First-principles data

At the DFT-r2SCAN level, Zn8AuPt3 (I4/mmm) shows an energy above hull of 93 meV/atom, a cohesive energy of 3.04 eV/atom, a states at Fermi level of 0.30 per eV per atom, an unenhanced Sommerfeld coefficient of 8.4 mJ/(mol K²), a density of 10.37 g/cm³ and a formation energy with spin-orbit coupling of -0.332 eV/atom.
At the DFT-r2SCAN level, MoVB2 (Pmc21) shows an energy above hull of 17 meV/atom, a cohesive energy of 6.39 eV/atom, a states at Fermi level of 0.48 per eV per atom, an unenhanced Sommerfeld coefficient of 4.52 mJ/(mol K²) and a density of 7.23 g/cm³.